DFT results

compound; space group; case; theory; result
SrSc2O4; Pnma; neutral Sc vacancy, site 4c at 0.07 0.25 0.39, Sc-rich; DFT-r2SCAN; ΔEf without atomic relaxation 15.00 eV
NiS3O9; Cc; -; r²SCAN+U; "maximum local magnetic moment 1.74 Bohr magnetons; saturation magnetic polarisation Js 0.00 T; energy of the lowest non-ferromagnetic order relative to the ferromagnetic state -2 meV per magnetic atom"
Mn3TeO8; P1; -; r²SCAN+U; "modulus of rigidity 85.3 GPa; Young's modulus 221 GPa; ν 0.30; density 5.63 g/cm^3; bulk modulus B 176 GPa; universal anisotropy index A^U 0.78"
Sr4EuCl10; I4/mmm; -; r²SCAN+rVV10; "energy above the convex hull 12 meV per atom; cohesive energy of the solid 4.45 eV per atom; density 3.41 g/cm^3"